Calculated properties

ThTc2Si2 in I4/mmm / linear response in r2SCAN / electron-phonon coupling λ in r2SCAN: 0.79
Ga1 Ge1 Mg4 Pt2 in No. 187 / linear response in r2SCAN / electron-phonon coupling λ in r2SCAN: 0.19
La1 Rh2 Si2 in No. 139 / linear response in r2SCAN / electron-phonon coupling λ in r2SCAN: 0.43